{"compound": "TiTaMnNi", "space_group": "F-43m", "method": "PET-MAD-S 1.6 (machine-learned potential)", "unit cell volume [Å³]": 218.9, "number of formula units Z": 4}
{"compound": "K2Cd2SnSb", "space_group": "P4mm", "method": "r²SCAN", "unit cell volume [Å³]": 192.1, "number of atoms in the cell": 6}
{"compound": "Au2Al", "space_group": "Cmc21", "method": "rVV10", "unit cell volume [Å³]": 217.8, "number of atoms in the cell": 12}
{"compound": "CaAuLi", "space_group": "Cm", "method": "PET-MAD-S 1.6 (machine-learned potential)", "unit cell volume (12 atoms) [Å³]": 263.7}
{"compound": "HfGe3O8", "space_group": "Cmmm", "method": "PET-OMat-S (machine-learned potential)", "unit cell volume [Å³]": 252.5, "number of atoms in the cell": 24}
{"compound": "K2SrIn", "space_group": "P4/mmm", "method": "GGA-PBEsol", "unit cell volume [Å³]": 190.4, "number of formula units Z": 1}
{"compound": "Hg3AsS4Cl", "space_group": "P6_3mc", "method": "r2SCAN+rVV10", "unit cell volume (18 atoms) [Å³]": 433.8}
{"compound": "LiMg6InS8", "space_group": "Fm-3m", "method": "r²SCAN", "unit cell volume (64 atoms) [Å³]": 1143}